First-principles data

Crystal & Space group & Theory & Remark & Result \\
\hline
Sr2ScNpO6 & P2_1/c, no. 14 & DFT (r2SCAN) & - & unit-cell volume 284.6 Å³; number of atoms in the cell 20 \\
CuAl2-type In2Cu & - & AM05 & - & unit-cell volume 229.8 Å³; number of formula units Z 4 \\
MgPbZnS3 & P3m1, no. 156 & DFT (PBEsol) & - & unit-cell volume 116.4 Å³; number of atoms in the cell 6 \\
NiAs-type magnesium telluride & - & DFT (r2SCAN) & - & unit-cell volume (Z = 2) 105.3 Å³ \\
Sr2LuWO6 & C2/m, no. 12 & r2SCAN+D3(BJ) & - & unit-cell volume (Z = 2) 269.4 Å³ \\
ScAuGe & P4_222, no. 93 & DFT (PBEsol) & - & unit-cell volume (12 atoms) 252.5 Å³ \\
Pd(NH2)2 & Immm & optB86b-vdW & - & unit-cell volume (14 atoms) 121.0 Å³ \\
BaSrGa & F-43m, no. 216 & rSCAN & - & unit-cell volume (Z = 4) 511.2 Å³; volume per atom 42.60 Å³ \\
Co6InO8 & I4/mmm, no. 139 & PBE+U & - & unit-cell volume 412.8 Å³; number of formula units Z 2 \\
Nb2VW & Fm-3m, no. 225 & PET-OMat-S (machine-learned potential) & - & unit-cell volume 265.5 Å³; number of atoms in the cell 16 \\
cubic caesium silver antimony bromide & - & LAK & - & unit-cell volume 1467 Å³; number of formula units Z 4 \\
B2O3 & P212121 & HSE06+D3 & - & unit-cell volume 250.0 Å³; number of formula units Z 4 \\
Bi3AsSe3 & P2_1/m, no. 11 & hybrid DFT (HSE06) & - & unit-cell volume (14 atoms) 434.2 Å³ \\
SrZn4O5 & P3m1 & DFT (r2SCAN) & - & unit-cell volume 267.0 Å³; number of formula units Z 2 \\
Ag2InScO4 & P-3m1, no. 164 & DFT (r2SCAN) & - & unit-cell volume (Z = 1) 114.7 Å³ \\
AgCd & Pm-3m & PET-OMat-S (machine-learned potential) & - & unit-cell volume 39.04 Å³; number of formula units Z 1 \\
YCr2SiP & I4mm, no. 107 & DFT (r2SCAN) & not the ground state & unit-cell volume (10 atoms) 161.2 Å³ \\
Ca4As2BrI & R-3m, no. 166 & DFT (r2SCAN) & - & unit-cell volume (hexagonal axes, 24 atoms) 712.0 Å³; volume per atom 29.67 Å³ \\
K2NaUCl6 & Fm-3m, no. 225 & SevenNet-0 (machine-learned potential) & - & unit-cell volume 1305 Å³; number of formula units Z 4; volume per atom 32.63 Å³ \\
Pt4SiP & R-3m, no. 166 & PET-OMat-S (machine-learned potential) & - & unit-cell volume (hexagonal axes) 284.8 Å³; number of formula units Z 3 \\
CaCoH5 & Immm, no. 71 & DFT (PBE) & - & unit-cell volume 117.2 Å³; number of atoms in the cell 14 \\
CaNi3Cr4O12 & Im-3, no. 204 & PBE+U & - & unit-cell volume (40 atoms) 402.0 Å³ \\
Y2Sc2Se3S & Pm, no. 6 & DFT (r2SCAN) & - & unit-cell volume 172.5 Å³; number of atoms in the cell 8 \\
Y2C (yttrium hypocarbide) & Fd-3m, no. 227 & DFT (PBEsol) & - & unit-cell volume 1064 Å³; number of formula units Z 16 \\
B2 RuGa & Pm-3m, no. 221 & PET-MAD-S 1.6 (machine-learned potential) & - & unit-cell volume 26.95 Å³; number of atoms in the cell 2 \\
Ba4CdTe5 & I4/mmm, no. 139 & vdW-DF2 & - & unit-cell volume (Z = 2) 894.4 Å³ \\
rhombohedral diantimony triselenide & - & PBE+D4 & - & unit-cell volume (hexagonal axes) 393.7 Å³; number of atoms in the cell 15; volume per atom 26.25 Å³ \\
CuGeSiP3 & Cm, no. 8 & hybrid DFT (HSE06) & - & unit-cell volume 223.0 Å³; number of atoms in the cell 12 \\
V3PtN & Pm-3m, no. 221 & DFT (PBEsol) & - & unit-cell volume (5 atoms) 58.77 Å³ \\
HfPt3SSe7 & Pm & r2SCAN+D3(BJ)-ATM & doubtful: it relaxed to a cell whose proportions differ from the given one's by over 8% & unit-cell volume (Z = 1) 272.2 Å³ \\
Al2TeSe & P-6m2 & r2SCAN+D3(BJ) & - & unit-cell volume (8 atoms) 223.6 Å³; volume per atom 27.95 Å³ \\
MgHg3S3Se & R3m, no. 160 & PET-OMAD-S (machine-learned potential) & - & unit-cell volume (hexagonal axes, 24 atoms) 609.8 Å³ \\